r²SCAN gives MgV$_6$P$_4$ (P$\bar{6}$m2, hexagonal) a hull distance of 93 meV atom⁻¹, a cohesive energy of the solid of 4.73 eV atom⁻¹, a total density of states (TDOS) at E$_F$ of 0.45 per eV per atom, a bare Sommerfeld coefficient of 11.7 mJ/(mol K²) and a mass density of 4.99 g/cc.
r²SCAN gives Cs$_2$KAg$_2$F$_7$ (I4/mmm, tetragonal) a hull distance of 26 meV atom⁻¹, a cohesive energy of the solid of 3.38 eV atom⁻¹, a total density of states (TDOS) at E$_F$ of 0.21 per eV per atom, a bare Sommerfeld coefficient of 6.1 mJ/(mol K²) and a mass density of 4.88 g/cc.
r²SCAN gives YZrMn$_{17}$ (P1, triclinic) a hull distance of 54 meV atom⁻¹, a cohesive energy of the solid of 3.40 eV atom⁻¹, a total density of states (TDOS) at E$_F$ of 0.55 per eV per atom, a bare Sommerfeld coefficient of 24.9 mJ/(mol K²) and a mass density of 6.14 g/cc.
r²SCAN gives Ga2Al5 (C2/c) a hull distance of 89 meV atom⁻¹, a cohesive energy of the solid of 3.29 eV atom⁻¹, a total density of states (TDOS) at E$_F$ of 0.38 per eV per atom, a bare Sommerfeld coefficient of 6.30 mJ/(mol K²) and a mass density of 3.93 g/cc.
r²SCAN predicts that YZrZn (P4/nmm, tetragonal) has a hull distance of 79 meV atom⁻¹, a cohesive energy of the solid of 3.94 eV atom⁻¹, a total density of states (TDOS) at E$_F$ of 0.97 per eV per atom, a bare Sommerfeld coefficient of 6.84 mJ/(mol K²) and a mass density of 5.73 g/cc.
r²SCAN predicts that Nb$_2$Ni$_9$Al (P4/mmm, tetragonal) has a hull distance of 46 meV atom⁻¹, a cohesive energy of the solid of 5.16 eV atom⁻¹, a total density of states (TDOS) at E$_F$ of 0.69 per eV per atom, a bare Sommerfeld coefficient of 19.4 mJ/(mol K²) and a mass density of 8.76 g/cc.
r²SCAN gives Ni$_5$Pt$_2$GaSi$_2$ (P4/mbm, tetragonal) a hull distance of 82 meV atom⁻¹, a cohesive energy of the solid of 5.12 eV atom⁻¹, a total density of states (TDOS) at E$_F$ of 0.42 per eV per atom, a bare Sommerfeld coefficient of 9.9 mJ/(mol K²), a mass density of 11.1 g/cc and a formation energy per atom including spin-orbit coupling of -0.435 eV atom⁻¹.
r²SCAN predicts that Ba2Pd3CuGa4 (P-4m2) has a hull distance of 59 meV atom⁻¹, a cohesive energy of the solid of 3.74 eV atom⁻¹, a total density of states (TDOS) at E$_F$ of 0.50 per eV per atom, a bare Sommerfeld coefficient of 11.7 mJ/(mol K²) and a mass density of 7.36 g/cc.
r²SCAN predicts that Zr$_4$InGaC$_2$ (P$\bar{6}$m2, hexagonal) has a hull distance of 38 meV atom⁻¹, a cohesive energy of the solid of 6.23 eV atom⁻¹, a total density of states (TDOS) at E$_F$ of 0.28 per eV per atom, a bare Sommerfeld coefficient of 5.28 mJ/(mol K²) and a mass density of 6.72 g/cc.
r²SCAN gives Y$_2$CuGa$_{12}$ (P4/nbm, tetragonal) a hull distance of 2 meV atom⁻¹, a cohesive energy of the solid of 3.42 eV atom⁻¹, a total density of states (TDOS) at E$_F$ of 0.19 per eV per atom, a bare Sommerfeld coefficient of 6.6 mJ/(mol K²) and a mass density of 6.52 g/cc.
r²SCAN predicts that TiRhP (P-62m) has a hull distance of 55 meV atom⁻¹, a cohesive energy of the solid of 5.70 eV atom⁻¹, a total density of states (TDOS) at E$_F$ of 0.41 per eV per atom, a bare Sommerfeld coefficient of 2.88 mJ/(mol K²) and a mass density of 7.32 g/cc.
r2SCAN+rVV10 predicts that Sn$_4$TeSe$_2$S (P2/m, monoclinic) has a hull distance of 74 meV atom⁻¹, a cohesive energy of the solid of 3.47 eV atom⁻¹, a total density of states (TDOS) at E$_F$ of 0.02 per eV per atom, a bare Sommerfeld coefficient of 0.40 mJ/(mol K²), a mass density of 6.00 g/cc and a formation energy per atom including spin-orbit coupling of -0.356 eV atom⁻¹.
r²SCAN predicts that YRu$_2$Zn$_2$C (P4/mmm, tetragonal) has a hull distance of 0.0 meV atom⁻¹, a cohesive energy of the solid of 4.87 eV atom⁻¹, a total density of states (TDOS) at E$_F$ of 0.40 per eV per atom, a bare Sommerfeld coefficient of 5.64 mJ/(mol K²) and a mass density of 8.03 g/cc.
r²SCAN gives Sc$_3$Ru$_2$Ir (P4/mmm, tetragonal) a hull distance of 14 meV atom⁻¹, a cohesive energy of the solid of 6.07 eV atom⁻¹, a total density of states (TDOS) at E$_F$ of 0.51 per eV per atom, a bare Sommerfeld coefficient of 7.20 mJ/(mol K²), a mass density of 8.96 g/cc and a formation energy per atom including spin-orbit coupling of -0.761 eV atom⁻¹.
r²SCAN gives CaNb4O8 (Cm) a hull distance of 0.0 meV atom⁻¹, a cohesive energy of the solid of 6.76 eV atom⁻¹, a total density of states (TDOS) at E$_F$ of 0.23 per eV per atom, a bare Sommerfeld coefficient of 6.9 mJ/(mol K²) and a mass density of 5.60 g/cc.
r2SCAN+rVV10 gives Sr$_3$Pd$_3$Bi$_4$ (I$\bar{4}$3d, cubic) a hull distance of 87 meV atom⁻¹, a cohesive energy of the solid of 3.62 eV atom⁻¹, a total density of states (TDOS) at E$_F$ of 0.72 per eV per atom, a bare Sommerfeld coefficient of 16.9 mJ/(mol K²), a mass density of 8.61 g/cc and a formation energy per atom including spin-orbit coupling of -0.695 eV atom⁻¹.
r²SCAN gives SrCaPtAg (Amm2, orthorhombic) a hull distance of 47 meV atom⁻¹, a cohesive energy of the solid of 3.72 eV atom⁻¹, a total density of states (TDOS) at E$_F$ of 0.38 per eV per atom, a bare Sommerfeld coefficient of 3.60 mJ/(mol K²), a mass density of 6.75 g/cc and a formation energy per atom including spin-orbit coupling of -0.580 eV atom⁻¹.
r²SCAN gives KAu$_3$Sn$_3$ (Pmmn, orthorhombic) a hull distance of 0.0 meV atom⁻¹, a cohesive energy of the solid of 3.26 eV atom⁻¹, a total density of states (TDOS) at E$_F$ of 0.35 per eV per atom, a bare Sommerfeld coefficient of 5.81 mJ/(mol K²), a mass density of 9.61 g/cc and a formation energy per atom including spin-orbit coupling of -0.271 eV atom⁻¹.
r²SCAN predicts that Pd14AuTe (Amm2) has a hull distance of 55 meV atom⁻¹, a cohesive energy of the solid of 3.98 eV atom⁻¹, a total density of states (TDOS) at E$_F$ of 1.17 per eV per atom, a bare Sommerfeld coefficient of 44.0 mJ/(mol K²), a mass density of 12.12 g/cc and a formation energy per atom including spin-orbit coupling of -0.037 eV atom⁻¹.
r2SCAN+rVV10 gives Ba$_4$PdPt (C2/m, monoclinic) a hull distance of 4 meV atom⁻¹, a cohesive energy of the solid of 3.79 eV atom⁻¹, a total density of states (TDOS) at E$_F$ of 0.45 per eV per atom, a bare Sommerfeld coefficient of 6.30 mJ/(mol K²), a mass density of 5.25 g/cc and a formation energy per atom including spin-orbit coupling of -0.516 eV atom⁻¹.
r²SCAN predicts that NdMn$_{12}$ (I$\bar{4}$m2, tetragonal) has a hull distance of 9 meV atom⁻¹, a total density of states (TDOS) at E$_F$ of 0.43 per eV per atom, a bare Sommerfeld coefficient of 13.3 mJ/(mol K²), a mass density of 6.27 g/cc and a total magnetization excluding 4f moments of 0.00 μB per formula unit.
r²SCAN predicts that ScMn5Al7 (Imm2) has a hull distance of 74 meV atom⁻¹, a cohesive energy of the solid of 3.78 eV atom⁻¹, a total density of states (TDOS) at E$_F$ of 0.52 per eV per atom, a bare Sommerfeld coefficient of 16.0 mJ/(mol K²) and a mass density of 4.30 g/cc.
r²SCAN predicts that MnCoSn$_4$ (I422, tetragonal) has a hull distance of 126 meV atom⁻¹, a cohesive energy of the solid of 3.44 eV atom⁻¹, a total density of states (TDOS) at E$_F$ of 0.26 per eV per atom, a bare Sommerfeld coefficient of 3.60 mJ/(mol K²), a mass density of 8.38 g/cc and a formation energy per atom including spin-orbit coupling of 0.063 eV atom⁻¹.
r²SCAN predicts that ScZrNiCu (F-43m) has a hull distance of 74 meV atom⁻¹, a cohesive energy of the solid of 4.85 eV atom⁻¹, a total density of states (TDOS) at E$_F$ of 0.74 per eV per atom, a bare Sommerfeld coefficient of 6.96 mJ/(mol K²) and a mass density of 6.49 g/cc.